| formula | space group | theory | result |
|---|---|---|---|
| Pt1 Rh2 Ti3 | Cmmm, no. 65 | DFT (r2SCAN) | magnitude of the Ti spin magnetic moment with spin-orbit coupling 0.43 Bohr magnetons |
| Br6 Cs2 Mn1 Sn1 | Fm3̄m, no. 225 | r2SCAN+U+rVV10 | magnitude of the Mn spin magnetic moment with spin-orbit coupling 4.51 Bohr magnetons |
| Ba1 Mn4 Sb12 | Im3̄, no. 204 | r2SCAN+rVV10 | magnitude of the Mn spin magnetic moment with spin-orbit coupling 3.62 Bohr magnetons |
| Ag1 F12 Tl4 Zn3 | Im3̄m, no. 229 | DFT (r2SCAN) | magnitude of the Ag spin magnetic moment with spin-orbit coupling 0.53 Bohr magnetons |
| Ge1 Pt1 U1 | Imm2, no. 44 | DFT (r2SCAN) | magnitude of the U spin magnetic moment with spin-orbit coupling 2.09 Bohr magnetons |
| Br4 Li1 Pa1 | C2/m, no. 12 | r2SCAN+rVV10 | magnitude of the Pa spin magnetic moment with spin-orbit coupling 1.38 Bohr magnetons; net spin magnetisation including spin-orbit coupling 1.94 μB per formula unit |
| Lu₃CmS₆ | P2₁/m, no. 11 | DFT (r2SCAN) | magnitude of the Cm spin magnetic moment with spin-orbit coupling 6.57 Bohr magnetons |
| Bi1 Cr1 F5 | C2/c, no. 15 | r2SCAN+U | magnitude of the Cr spin magnetic moment with spin-orbit coupling 3.08 Bohr magnetons |
| Cl6 Na1 Pb1 V1 | P312, no. 149 | r2SCAN+U+rVV10 | magnitude of the V spin magnetic moment with spin-orbit coupling 1.75 Bohr magnetons |
| Fe1 Hf6 In2 | P6̄2m, no. 189 | DFT (r2SCAN) | magnitude of the Fe spin magnetic moment with spin-orbit coupling 1.35 Bohr magnetons |
| F2 Fe1 O2 Sb1 | C2/c, no. 15 | r2SCAN+U | magnitude of the Fe spin magnetic moment with spin-orbit coupling 4.03 Bohr magnetons |
| Fe2 Se2 Tl1 | Cmcm, no. 63 | DFT (r2SCAN) | magnitude of the Fe spin magnetic moment with spin-orbit coupling 3.03 Bohr magnetons |
| LiCm₂RuO₆ | P2₁/c, no. 14 | DFT (r2SCAN) | magnitude of the Cm spin magnetic moment with spin-orbit coupling 6.12 Bohr magnetons; magnitude of the Ru spin magnetic moment with spin-orbit coupling 1.47 Bohr magnetons; net spin magnetisation including spin-orbit coupling 10.68 μB per formula unit |
| Fe1 Ir4 Rh2 Ru1 | P4/mmm, no. 123 | DFT (r2SCAN) | magnitude of the Fe spin magnetic moment with spin-orbit coupling 3.08 Bohr magnetons |
| Cl6 K1 Na1 Os1 | P312, no. 149 | r2SCAN+rVV10 | magnitude of the Os spin magnetic moment with spin-orbit coupling 1.10 Bohr magnetons |
| Fr₂CuCr₄O₁₄·2H₂O | P1̄, no. 2 | r2SCAN+U | magnitude of the Cu spin magnetic moment with spin-orbit coupling 0.75 Bohr magnetons; net spin magnetisation including spin-orbit coupling 1.00 μB per formula unit |